r2SCAN gives Pa₂TiN₃ (Immm, No. 71) a net magnetization of 0.0 Bohr magnetons per atom.
r2SCAN gives L12 Mg₃In (Pm3̄m, No. 221) an average volume per atom of 22 Å³/atom.